* CsTl2I3 in P-3m1: hybrid DFT (HSE06) average volume per atom 49 Å³/atom
* BaPd2Sb2 in I4/mmm, +3.6% uniaxial strain along [100], other dimensions held: MS-B86bl D(E) averaged from about 0.2 eV below to about 0.2 eV above EF 0.428 states/eV per atom, strain energy 11.63 meV per atom, tension-positive uniaxial stress 4.044 GPa
* Zr2CuGe2 in C2/m: DFT (r2SCAN) plasma energy 3.16 eV, r.m.s. Fermi speed 3.81 ×10⁵ m/s, product of electrical resistivity ρ and carrier mean free path λ 20.0 ×10⁻¹⁶ Ω m², min. plasma freq. 2.74 eV, largest intraband plasma frequency 3.69 eV, ρ0λ along the best axis 15.4 ×10⁻¹⁶ Ω m²
* ordered Mg0.5Zn0.5 in Pmma: DFT (r2SCAN) reflection dip wavelength λ_dip 520 nm, dip reflectivity R_dip 79 %
* Pt3Sb in I4/mmm, (112)-oriented surface, terminated by half a plane of Pt over Pt: DFT (r2SCAN) change in distance of the outermost Pt atoms from the slab midplane on relaxation -1.84 angstrom
* C2H7BF4N4O in P21/c: r2SCAN+rVV10 enthalpy of formation -1.2 eV atom⁻¹
* Fr2CeAgI6 in Fm-3m: r2SCAN+U number of electrons in occupied 4d states per Ag atom 10, DOS-weighted average of E − E_VBM over occupied Ag 4d states -2.79 eV, number of electrons in occupied 5d states per Ce atom 1.8, number of electrons in occupied 4f states per Ce atom 1.2, DOS-weighted average of E − E_VBM over occupied Ce 4f states -0.05 eV, number of electrons in occupied 5p states per I atom 5.5
* C11H14N2O4 in P-1: r2SCAN+rVV10 energy above the convex hull 328 meV per atom, cohesive energy Ec 4.65 eV atom⁻¹, mass per unit volume 1.47 g/cm³